Calculations on monoclinic CuAs<sub>3</sub>O<sub>8</sub> [C2/m] with r²SCAN shifted to the HSE06 gap yield a theoretical energy difference ΔE (absorption onset minus band gap) of 0.15 eV, a direct-transition absorption onset at α = 10 × 10⁴ cm⁻¹ of 1.19 eV, an α<sub>dir</sub>(589 nm) of 15 per μm and an ideal solar cell efficiency for a 0.5 μm thick absorber with direct absorption only of 27.4 %.
With r2SCAN meta-GGA, we obtain for orthorhombic GdAuO<sub>3</sub> [Pbcm] an absolute value of the spin moment μ<sub>S</sub> at the Gd site (SOC included) of 6.84 Bohr magnetons.
Calculations on rhombohedral SrCuAu<sub>4</sub>Zn<sub>2</sub> [R-3m] with r2SCAN meta-GGA yield a Cu 3d orbital occupancy per atom of 9.8, an occupied Cu 3d band centre relative to E<sub>F</sub> of -2.57 eV, an Au 5d orbital occupancy per atom of 9.8, an occupied Au 5d band centre relative to E<sub>F</sub> of -4.74 eV, a Zn 3d orbital occupancy per atom of 10 and an occupied Zn 3d band centre relative to E<sub>F</sub> of -7.61 eV.
Calculations on K2SiAs2 [Ibam] with r²SCAN+rVV10 yield an E<sub>hull</sub> of 0.0 meV per atom, a cohesive energy E<sub>c</sub> of 3.14 eV atom⁻¹ and a calculated density of 2.94 g cm⁻³.
With r²SCAN+U, we obtain for trigonal SrInUBr<sub>6</sub> [P-31c] a U magnetic moment of 2.79 Bohr magnetons.
Calculations on vanadium incorporated on the zinc sublattice in tetragonal Zn<sub>2</sub>SeS [P-4m2] with r²SCAN with HSE06 band edges yield a number of unpaired electrons (q = +1) of 2 and a number of unpaired electrons (q = 0) of 3.
With r²SCAN+rVV10, we obtain for P2<sub>1</sub>/c ZrO<sub>2</sub>(110)/P-1 Mg<sub>2</sub>V<sub>2</sub>O<sub>7</sub>(001) a W<sub>sep</sub> of 1.41 J/m^2, a shortest interatomic distance across the interface of 1.97 angstrom and an interface dipole potential of 0.07 eV.
Calculations on triclinic C<sub>18</sub>H<sub>24</sub>N<sub>6</sub>O<sub>6</sub>S<sub>2</sub> [P-1] with r²SCAN+rVV10 yield an incompressibility of 17 GPa.
Calculations on electrons in rhombohedral LuBi<sub>3</sub>O<sub>6</sub> [R-3] with r²SCAN with spin–orbit coupling yield a (S²σ/τ)_max at T = 300 K of 9.6 ×10¹⁰ W/(m K² s), a (S²σ/τ)_max at T = 600 K of 15 ×10¹⁰ W/(m K² s) and a (S²σ/τ)_max at T = 900 K of 18 ×10¹⁰ W/(m K² s).
Calculations on C on O's site in Ag2SiO3 [P212121] (site 4a at 0.2 0.65 0.71) with HSE06 hybrid DFT yield a donor level (+/0) above E<sub>v</sub> of 0.36 eV, a donor level (+/0) below E<sub>c</sub> of 1.66 eV, an acceptor level (0/-) above E<sub>v</sub> of 1.56 eV and an acceptor level (0/-) below E<sub>c</sub> of 0.46 eV.
With r²SCAN with spin–orbit coupling, we obtain for monoclinic (H<sub>3</sub>O)K(HSO<sub>4</sub>)<sub>2</sub> [P2<sub>1</sub>/c] a spin splitting of the valence band of 0.00 meV, a spin-splitting parameter α of the valence band of 0.00 eV Å, a spin-splitting energy ΔE (CB) of 0.00 meV and a spin-splitting strength α in the conduction band of 0.00 eV Å.
With SevenNet-l3i5 (machine-learned potential), we obtain for PdIrGe2 [Pmc21] a VRH shear modulus G of 28.93 GPa, an isotropic Young's modulus in the Voigt–Reuss–Hill (VRH) scheme of 80.69 GPa, a Poisson's ratio (Hill) of 0.394, a polycrystalline longitudinal elastic wave velocity v<sub>l</sub> of 3.842 km/s, a transverse elastic wave velocity in the polycrystal of 1.604 km/s and a Debye temperature derived from elastic moduli of 212.7 K.